Calculated properties

Q: What does HSE06+D3 give for 4H-SnS2 (space group P63mc)?
A: The total magnetic moment is 0.00 μB per formula unit.

Q: What does r2SCAN+rVV10 give for HfRuIr2Ga2 (space group P-3m1)?
A: The total magnetic moment is 0.00 μB per formula unit.

Q: What does r2SCAN meta-GGA give for BiMgMnO6 (space group P-1)?
A: The total magnetic moment is 1.00 μB per formula unit.

Q: What does r2SCAN+U+rVV10 give for NaNi3O6 (space group C2/m) (remark: the magnetic order is undecided)?
A: The total magnetic moment is 1.0 μB per formula unit.

Task: estimate the PBE+U result for Sr4CaMn5O15 (space group P2/m) (remark: another spin order may be lower).
Answer: total magnetic moment 3.70 μB per formula unit

Task: estimate the DFT (PBE) result for LaRu2Ga3 (space group P6/mmm).
Answer: total magnetic moment 0.00 μB per formula unit

Task: estimate the r2SCAN meta-GGA result for Zr2RhZn3 (space group R-3m).
Answer: total magnetic moment 1.46 μB per formula unit

Task: estimate the PBEsol+SOC result for TiCoPtZn (space group I-4m2).
Answer: total magnetic moment 0.00 μB per formula unit

Task: estimate the r2SCAN meta-GGA result for Ce2MnSe4 (space group Pc).
Answer: total magnetic moment 0.00 μB per formula unit

Task: estimate the r2SCAN meta-GGA result for CaAlSiH (space group P4/nmm).
Answer: total magnetic moment 0.00 μB per formula unit

Task: estimate the HSE06 hybrid DFT result for K3CuAg2P2 (space group C2/m).
Answer: total magnetic moment 0.00 μB per formula unit

Task: estimate the DFT (PBEsol) result for Cu2MnZrO4 (space group Amm2).
Answer: total magnetic moment 0.00 μB per formula unit

Task: estimate the HSE06+D3 result for Cd2ZnO3 (space group Imm2).
Answer: total magnetic moment 0.00 μB per formula unit

Q: What does r2SCAN meta-GGA give for Mn2GaAlSn2 (space group P4mm) (remark: another spin order may be lower)?
A: The total magnetic moment is 6.46 μB per formula unit.

Q: What does r2SCAN meta-GGA give for TiCo4Si2 (space group P42/mnm)?
A: The total magnetic moment is 6.14 μB per formula unit.

Task: estimate the HSEsol result for tetragonal strontium tungsten oxide.
Answer: total magnetic moment 0.00 μB per formula unit